Simulation summary

| compound | symmetry | system | functional | remark | result | experimental value |
|---|---|---|---|---|---|---|
| C₇H₁₆N₂O₄ | No. 4 | - | r²SCAN+rVV10 | - | E_above_hull 100 meV atom⁻¹; atomization energy per atom 4.34 eV per atom; mass density 1.42 g/cm³ | - |
| In3GaS4 | R3m | - | r²SCAN+D3(BJ) | - | m_h* (harmonic average over directions) 0.386 m_0 | - |
| TlBiS2 | R-3m | S vacancy, in the growth that favours it most | r²SCAN+rVV10 with HSE06 band edges | further charges may be stable | defect formation energy at the valence band maximum (q = +2) 0.05 eV; defect formation energy at the valence band maximum (q = +1) 0.68 eV; defect formation energy at the valence band maximum (q = 0) 1.11 eV | - |
| MgRu₂Al₁₀ | No. 63 | - | r2SCAN meta-GGA | - | Ru NQCC (absolute value) 23.2 MHz; highest zero-field quadrupole resonance frequency of the Ru nuclei 6.51 MHz | - |
| MoCoGe₄ | No. 26 | neutral Moᵢ defect, 24-site supercell, all Δμ = 0 relative to the elemental phases | DFT (PBEsol) | - | E_f 3.2 eV | - |
| MnScO₃ | No. 14 | - | r²SCAN+U | - | E_above_hull 51 meV atom⁻¹; mass density 4.66 g/cm³ | MnScO3 (P63cm): density = 4350 kg/m³ |
| AgCuInGaTe₄ | No. 82 | - | r²SCAN+rVV10 | - | per-atom electron population of the occupied Te(5p) states 4.4; centre of gravity of the occupied Te 5p states with respect to the top of the valence band -3.07 eV | - |
| Y₂SiS | No. 123 | - | PET-OMAD-S (machine-learned potential) | - | lowest Γ-point phonon frequency excluding acoustic modes (imaginary reported as negative) 107.4 1/cm | - |
| Eu₂GeI₆ | No. 162 | - | r²SCAN+rVV10 | - | electron effective mass m* 0.99 m_0 | - |
| Ca₂Mo₃O₈ | No. 2 | evaluated at temperature T = 300 K | r²SCAN+U | - | 50% thermal conductivity accumulation frequency at 100 nm grain size 88 1/cm; 90% thermal conductivity accumulation frequency at 100 nm grain size 224 1/cm | - |
| IrPt₅ | No. 65 | - | r2SCAN meta-GGA | - | calculated bandgap energy 0.0 eV | - |
| CrNi₄ | No. 87 | - | MACE-MPA-0 (machine-learned potential) | - | average volume per atom 11 Å³/atom | - |
| C₃H₇NO₂Te | No. 19 | - | r²SCAN+D3(BJ) | - | mass density 2.453 g/cm³; mean distance to the closest neighbouring atom 1.194 angstrom; a 5.359 angstrom; length of lattice vector b 8.560 angstrom; c-axis length 12.79 angstrom; average Te-site bond length (first coordination sphere) 1.682 angstrom | - |
| cubic cesium lead bromide | No. 221 | ε_[110] = +0.5%, uniaxial | r2SCAN meta-GGA | - | calculated minimum direct band gap 2.046 eV | - |
| BaGdCuO2(BO3) | P4bm | - | r2SCAN meta-GGA | - | E_above_hull 0.0 meV atom⁻¹; atomization energy per atom 6.09 eV per atom; mass density 6.70 g/cm³ | - |
| SrNi₂Cu₃ | No. 63 | - | r2SCAN meta-GGA | - | DOS at the Fermi level 0.69 per eV per atom | - |
| Ca3ScSe4 | P4/mmm | - | r2SCAN meta-GGA | - | enthalpy of formation -2.1 eV per atom | - |
| NbIr | No. 123 | (110) plane strained biaxially by +1.6% | HSE06 hybrid DFT | without LO-TO splitting | highest Γ-point phonon frequency 201 1/cm | - |
| BaLaMnNbO₆ | No. 1 | - | r²SCAN+U | - | hole effective mass m_h* at 6° to the [110] axis 3.0 m_0; hole effective mass m_h* at 7° to the [11̄0] axis 5.5 m_0; m* of holes at 3° from the normal to (001) 38 m_0 | - |
| 2H-MoTe2 | P63/mmc | Te migration by the interstitial mechanism, path: the easiest | r²SCAN+rVV10 on a learned potential's paths | - | E_mig 0.16 eV | - |
| SrNi2Ti2O7 | Fmm2 | - | HSE06 hybrid DFT | - | magnitude of the largest Ni magnetic moment within atomic spheres 1.67 μ_B | - |
| ordered Ba₀.₅Ca₀.₅Au | No. 123 | - | r2SCAN meta-GGA | - | minimum Au–Au interatomic distance 3.10 angstrom; nearest-neighbour Ca–Au distance 3.12 angstrom; nearest-neighbour Ba–Au distance 3.49 angstrom | - |
| RbAg₂AsO₄ | No. 121 | - | r2SCAN meta-GGA | - | principal EFG component V_zz at the As site -0.054 ×10²¹ V/m²; η_Q(As) 0.00; As NQCC (absolute value) 0.407 MHz; highest zero-field quadrupole resonance frequency of the As nuclei 0.203 MHz; principal EFG component V_zz at the O site 11.8 ×10²¹ V/m²; η_Q(O) 0.55 | - |
| YMn3Al4O12 | Im-3 | - | r²SCAN+U | - | 1D u_rms(Y) at 0 K 0.037 angstrom; 1D u_rms(Mn) at 0 K 0.039 angstrom; 1D u_rms(Al) at 0 K 0.041 angstrom; 1D u_rms(O) at 0 K 0.050 angstrom | - |